formula  symmetry  method  result  measured
PtPb2  Pa-3  PBEsol  Allen–Dynes logarithmic average frequency 4.5 meV; clean-limit London penetration depth 59 nm; intrinsic coherence length ξ_0 146 nm; superconducting gap anisotropy on the Fermi surface 22 %; electron–phonon coupling constant times mean square phonon energy 44 meV²  -
delta′-LiAl3  Pm-3m  SCAN  volume 16.0 Å^3/atom  -
4H-PbI2  P63mc  r²SCAN+rVV10  volumetric mass density 6.01 g/cm³; energy relative to competing phases -732 meV/atom; cohesion energy 2.74 eV per atom  PbI2 (P-3m1): density = 6.16 g/cm³ (specific gravity), cohesive energy = 139.7 kcal/mol, or 2.019 eV per atom
tetragonal Rb2NaMnCl6  I4/m  r²SCAN+U  volumetric mass density 2.88 g/cm³; energy relative to competing phases 12 meV/atom  -